DFT results

[r²SCAN + spin-orbit coupling] Fe-Ni compound Fe5Ni7 [C2/m]: spin magnetization = 1.70 T
[r²SCAN + spin-orbit coupling] Co-Ni-Rh compound Co4Ni2Rh3 [C2/m]: spin magnetization = 1.29 T
[r²SCAN + spin-orbit coupling] Ti-Mn-Ru compound Ti6Mn5Ru [Immm]: spin magnetization = 0.30 T
[r²SCAN + spin-orbit coupling] Ni5CuZn2 [Pbam]: spin magnetization = 0.28 T